Computed values

Compound  Space group  Functional  Result
Ti2IrPtCu2Al2  P-4m2  optB88-vdW  unit cell volume (Z = 1) 115.0 Å³
Sn2Zn2S3Se  P3m1  DFT-PBEsol  volume of the unit cell (8 atoms) 207.4 Å³
Cs3Hg2F7  I4/mmm  DFT-r2SCAN  conventional cell volume 504.0 Å³; number of atoms in the cell 24
CsBaRhH6  F-43m  DFT-r2SCAN  unit cell volume 586.4 Å³; number of formula units Z 4
La2YCu3O6  C2/m  SevenNet-0+D3(BJ) (machine-learned potential)  unit-cell volume 409.3 Å³; number of formula units Z 2
Na2UO4  Pbca  DFT-r2SCAN  unit-cell volume 401.8 Å³; number of formula units Z 4; volume per atom 14.35 Å³
PbFe2SnO6  R3  DFT-PBEsol  volume of the unit cell (hexagonal axes, 30 atoms) 354.2 Å³; volume per atom 11.81 Å³
InAlP2  Cm  PET-OMAD-S (machine-learned potential)  unit-cell volume 546.7 Å³; number of atoms in the cell 24; volume per atom 22.78 Å³
chalcostibite CuSbS2  Pnma  r2SCAN+D4  cell volume V 329.1 Å³; number of atoms in the cell 16
MgZnSe2  Pna21  DFT-HSE06  conventional cell volume (16 atoms) 396.3 Å³; volume per atom 24.77 Å³
Ba2SnTe3  P-3m1  DFT-r2SCAN  unit cell volume 241.2 Å³; number of atoms in the cell 6; volume per atom 40.20 Å³
Sr3MgAg3  C2/m  DFT-r2SCAN  conventional cell volume (Z = 4) 851.8 Å³